Calculated properties

WVS2Se2 (P3m1)
functional: GGA-PBEsol
total magnetic moment: 0.46 μB per formula unit

calcium bismuth chromium oxide Ca2BiCrO6 (Cmc2_1)
functional: r2SCAN+U
remark: the magnetic order is undecided
total magnetic moment: 1.0 μB per formula unit

intermetallic LiV4Zn3 (C2/m)
functional: r²SCAN
total magnetic moment: 0.00 μB per formula unit

La2CoPtGe4 (Amm2)
functional: r²SCAN
total magnetic moment: 0.00 μB per formula unit

Ca2GaSiC6 (P3m1)
functional: r²SCAN
total magnetic moment: 0.00 μB per formula unit

potassium hafnium selenide KHf2Se4 (P2_1/m)
functional: r2SCAN+rVV10
total magnetic moment: 0.00 μB per formula unit

intermetallic Cu3Co (Pmmm)
functional: GGA-PBEsol
remark: doubtful; another spin order may be lower
total magnetic moment: 1.50 μB per formula unit

CoTcSb2O6 (C2/c)
functional: r2SCAN+U
total magnetic moment: 0.00 μB per formula unit